## B2O3–Y2O3–SiO2–P2O5 glass (31 mol% B2O3, 23.8 mol% Y2O3, 41.3 mol% SiO2, 4 mol% P2O5)
r2SCAN results
remark: a learned potential made the glass
εs: 8.15

## Si0.67B0.21Zr0.12O1.65N0.16 glass
r2SCAN results
remark: a learned potential made the glass
εs: 4.902